DFT results

Formula & Space group & Theory & Sommerfeld constant γ [mJ/(mol K²)] \\
\hline
ScAsS & P3m1, #156 & PBEsol with the coupling to phonons & 2.69 \\
ScTi2Al5 & P4/mmm, #123 & PBEsol with the coupling to phonons & 19.89 \\